Calculated properties

| Formula | Space group | Case | Theory | Remark | Result |
|---|---|---|---|---|---|
| Ag$_{2}$Bi$_{2}$O$_{2}$SeS | P4mm, no. 99 | electron carriers | HSE06 + SOC | - | absolute Seebeck coefficient S(T = 900 K) at doping level N = 1e+18 cm⁻³ -462 μV/K; absolute Seebeck coefficient S(T = 900 K) at doping level N = 1e+19 cm⁻³ -299 μV/K; absolute Seebeck coefficient S(T = 900 K) at doping level N = 1e+20 cm⁻³ -142 μV/K |
| As$_{2}$TeSe$_{2}$ | R3m, no. 160 | p-type carriers | r2SCAN + SOC | The undoped crystal's own electrons and holes change the coefficient by 10 μV/K or more up to 10¹⁸ per cm³ at 600 K and up to 10¹⁹ at 900 K, and the second set's often at heavier doping and lower temperature too. Those values, of which some even have their sign reversed, hang on the gap, and on giving electrons and holes the same relaxation time. r2SCAN usually makes a gap too narrow. HSE06 gives these bands a gap of 0.69 eV | absolute Seebeck coefficient S(T = 900 K) at doping level N = 1e+18 cm⁻³ -38 μV/K; absolute Seebeck coefficient S(T = 900 K) at doping level N = 1e+19 cm⁻³ 258 μV/K; absolute Seebeck coefficient S(T = 900 K) at doping level N = 1e+20 cm⁻³ 320 μV/K; absolute Seebeck coefficient S(T = 900 K) at doping level N = 1e+21 cm⁻³ 146 μV/K |